formula & space group & method & remark & γ [mJ/(mol K²)] \\
\hline
V5Fe3 & Cmmm & PBEsol+DMFT & doubtful: the result may owe much to the strain of another method's geometry & 31.328 \\